Simulation summary

Within r²SCAN with HSE06 band edges, Li on Zn's site in Mg2ZnSeS2 (Cmc21) (remark: further charges may be stable) is found to have a unpaired electrons (charge 0) of 1 and a unpaired electrons (charge -1) of 0.00.
Within r²SCAN+rVV10 with HSE06 band edges, a Fe-on-Ga substitution (Fe(Ga)) in GaAl2Sb3 (Cc, #9) is found to have a unpaired electrons (charge 0) of 5, a unpaired electrons (charge -1) of 4 and a unpaired electrons (charge -2) of 3.
Within r²SCAN+rVV10 with HSE06 band edges, a N-on-O substitution (N(O)) in TeSe3O (P1, #1) (Wyckoff site 1a, x = 0.33, y = 0.8, z = 0.02) (remark: further charges may be stable) is found to have a unpaired electrons (charge 0) of 1 and a unpaired electrons (charge -1) of 0.00.
A N-on-O substitution (N(O)) in weberite-type Ca2Sb2O7 (Wyckoff position 4e at (0, 0.25, 0.85)) was studied in r²SCAN with HSE06 band edges, where its unpaired electrons (charge +3) equals 0.00, its unpaired electrons (charge +2) equals 1, its unpaired electrons (charge +1) equals 0.00, its unpaired electrons (charge 0) equals 1 and its unpaired electrons (charge -1) equals 0.00.
Within r²SCAN with HSE06 band edges, a C-on-O substitution (C(O)) in CsCdP3O9 (Pnma, #62) (4c position, (x, y, z) = (0.29, 0.25, 0.32)) is found to have a unpaired electrons (charge +2) of 0.00, a unpaired electrons (charge 0) of 0.00, a unpaired electrons (charge -1) of 1 and a unpaired electrons (charge -2) of 0.00.
Within r²SCAN with HSE06 band edges, a Nb-on-Al antisite (Nb(Al)) in monoclinic AlNbO4 (remark: further charges may be stable) is found to have a unpaired electrons (charge +2) of 0.00, a unpaired electrons (charge +1) of 1 and a unpaired electrons (charge -1) of 1.
O vacancy in Ba6SnNb4O18 (R-3m) (site 18h at 0.16 0.84 0.53) was studied in r²SCAN with HSE06 band edges (remark: further charges may be stable), where its unpaired electrons (charge +2) equals 0.00, its unpaired electrons (charge +1) equals 1 and its unpaired electrons (charge 0) equals 0.00.
A Sn-on-In substitution (Sn(In)) in CuZn3InS5 (P1, #1) (Wyckoff site 1a, x = 1.0, y = 0.6, z = 0.2) was studied in r²SCAN with HSE06 band edges, where its unpaired electrons (charge +1) equals 0.00, its unpaired electrons (charge 0) equals 1 and its unpaired electrons (charge -1) equals 0.00.
An O monovacancy (V(O)) in Na4PbO4 (P-1, #2) (Wyckoff position 2i (0.01, 0.69, 0.62)) was studied in r²SCAN with HSE06 band edges (remark: further charges may be stable), where its unpaired electrons (charge +2) equals 0.00, its unpaired electrons (charge +1) equals 1 and its unpaired electrons (charge 0) equals 0.00.
An Al monovacancy (V(Al)) in chalcopyrite LiAlTe2 was studied in r²SCAN+rVV10 with HSE06 band edges, where its unpaired electrons (charge -2) equals 1 and its unpaired electrons (charge -3) equals 0.00.
Within r²SCAN with HSE06 band edges, an As-on-S substitution (As(S)) in LaPS (Pnma, #62) (4c position, (x, y, z) = (0.01, 0.25, 0.31)) is found to have a unpaired electrons (charge +1) of 0.00, a unpaired electrons (charge 0) of 1 and a unpaired electrons (charge -1) of 0.00.
A F-on-S substitution (F(S)) in CuNbS3 (Pnma, #62) (4c position, (x, y, z) = (0.42, 0.25, 0.67)) was studied in r²SCAN with HSE06 band edges (remark: further charges may be stable), where its unpaired electrons (charge +1) equals 0.00 and its unpaired electrons (charge 0) equals 1.
A vanadium-on-Sn substitution in kesterite Cu2ZnSnS4 was studied in r²SCAN with HSE06 band edges, where its unpaired electrons (charge +1) equals 0.00, its unpaired electrons (charge 0) equals 1 and its unpaired electrons (charge -1) equals 2.
Within r²SCAN with HSE06 band edges, a Mo monovacancy (V(Mo)) in Bi3InMo2O12 (C2/c, #15) (remark: further charges may be stable) is found to have a unpaired electrons (charge +1) of 1, a unpaired electrons (charge -1) of 1, a unpaired electrons (charge -2) of 2 and a unpaired electrons (charge -6) of 0.00.
Within r²SCAN with HSE06 band edges, a Cr-on-Zn substitution (Cr(Zn)) in Zn3Se2S (Cc, #9) (Wyckoff site 4a, x = 0.02, y = 0.42, z = 0.01) is found to have a unpaired electrons (charge +2) of 2, a unpaired electrons (charge +1) of 3, a unpaired electrons (charge 0) of 4 and a unpaired electrons (charge -1) of 5.
Within r²SCAN with HSE06 band edges, a Cu interstitial defect (Cu(i)) in NaPO3 (P-1, #2) is found to have a unpaired electrons (charge +2) of 1, a unpaired electrons (charge +1) of 0.00 and a unpaired electrons (charge -1) of 0.00.
Within r²SCAN with HSE06 band edges, a H interstitial defect (H(i)) in cubic HfW2O8 is found to have a unpaired electrons (charge +1) of 0.00, a unpaired electrons (charge 0) of 1 and a unpaired electrons (charge -1) of 0.00.
Within r²SCAN with HSE06 band edges, a Ti-on-vanadium substitution (Ti(V)) in V2O3(SeO4)2 (C2/c, #15) (remark: further charges may be stable) is found to have a unpaired electrons (charge +3) of 0.00, a unpaired electrons (charge +2) of 1, a unpaired electrons (charge +1) of 0.00 and a unpaired electrons (charge -1) of 0.00.
An O monovacancy (V(O)) in La2YRhO6 (P21/c, #14) (Wyckoff position 4e at (0.15, 0.04, 0.26)) was studied in r²SCAN with HSE06 band edges (remark: further charges may be stable), where its unpaired electrons (charge +1) equals 1 and its unpaired electrons (charge 0) equals 0.00.
A Nb-on-W substitution (Nb(W)) in Rb2WO4 (C2/m, #12) was studied in r²SCAN with HSE06 band edges (remark: further charges may be stable), where its unpaired electrons (charge +1) equals 0.00, its unpaired electrons (charge 0) equals 1 and its unpaired electrons (charge -1) equals 0.00.
A S-on-F substitution (S(F)) in BaGaF5 (P212121, #19) (Wyckoff site 4a, x = 0.02, y = 0.86, z = 0.0) was studied in r²SCAN with HSE06 band edges (remark: further charges may be stable), where its unpaired electrons (charge +3) equals 0.00, its unpaired electrons (charge +1) equals 0.00, its unpaired electrons (charge 0) equals 1 and its unpaired electrons (charge -1) equals 0.00.
A Li-on-Mg substitution (Li(Mg)) in Mg2SnSiAs4 (I-4, #82) (2c position, (x, y, z) = (0, 0.5, 0.25)) was studied in r²SCAN+rVV10 with HSE06 band edges, where its unpaired electrons (charge 0) equals 1 and its unpaired electrons (charge -1) equals 0.00.
Cl on O's site in Ge(TeO3)2 (P21/c) (site 4e at 0.19 0.09 0.24) was studied in r²SCAN with HSE06 band edges, where its unpaired electrons (charge +1) equals 0.00, its unpaired electrons (charge 0) equals 1 and its unpaired electrons (charge -1) equals 0.00.
A H interstitial defect (H(i)) in Na6CdCl8 (Fm-3m, #225) was studied in r²SCAN with HSE06 band edges, where its unpaired electrons (charge +1) equals 0.00, its unpaired electrons (charge 0) equals 1 and its unpaired electrons (charge -1) equals 0.00.
Within r²SCAN with HSE06 band edges, a Co-on-Pd substitution (Co(Pd)) in CaPdP2O7 (Imma, #74) (remark: further charges may be stable) is found to have a unpaired electrons (charge 0) of 3.
Within r²SCAN with HSE06 band edges, a W monovacancy (V(W)) in Mg3WO6 (R-3, #148) (crystallographic site 3b, atomic coordinates (0, 0, 0.5)) is found to have a unpaired electrons (charge +4) of 2, a unpaired electrons (charge +3) of 1, a unpaired electrons (charge -1) of 1 and a unpaired electrons (charge -2) of 0.00.
Within r²SCAN+rVV10 with HSE06 band edges, Se on As's site in GeSi2As3 (C2/m) (site 4i at 0.04 0 0.33) is found to have a unpaired electrons (charge +1) of 0.00, a unpaired electrons (charge 0) of 1 and a unpaired electrons (charge -1) of 0.00.
Within r²SCAN+rVV10 with HSE06 band edges, a S monovacancy (V(S)) in Sr6SeS5 (C2/m, #12) (on the 4g position, fractional coordinates 0, 0.33, 0) (remark: further charges may be stable) is found to have a unpaired electrons (charge +2) of 0.00, a unpaired electrons (charge +1) of 1 and a unpaired electrons (charge 0) of 0.00.
An Al-on-C antisite (Al(C)) in ScAl3C3 (P63/mmc, #194) (crystallographic site 4f, x/a = 1/3, y/b = 2/3, z/c = 0.09) was studied in r²SCAN with HSE06 band edges (remark: further charges may be stable), where its unpaired electrons (charge +3) equals 0.00, its unpaired electrons (charge +2) equals 1, its unpaired electrons (charge +1) equals 0.00, its unpaired electrons (charge 0) equals 1 and its unpaired electrons (charge -1) equals 0.00.
Within r²SCAN with HSE06 band edges, P vacancy in Be2GeSiP4 (I-4) is found to have a unpaired electrons (charge +1) of 0.00, a unpaired electrons (charge 0) of 1 and a unpaired electrons (charge -1) of 0.00.
An O self-interstitial (O(i)) in ilmenite-type MgGeO3 was studied in r²SCAN with HSE06 band edges (remark: further charges may be stable), where its unpaired electrons (charge +2) equals 0.00, its unpaired electrons (charge +1) equals 1, its unpaired electrons (charge 0) equals 0.00 and its unpaired electrons (charge -2) equals 0.00.
A Li-on-Mg substitution (Li(Mg)) in Mg3ZnO4 (Cmmm, #65) (Wyckoff site 2a, x = 0, y = 0, z = 0) was studied in r²SCAN with HSE06 band edges (remark: further charges may be stable), where its unpaired electrons (charge 0) equals 1 and its unpaired electrons (charge -1) equals 0.00.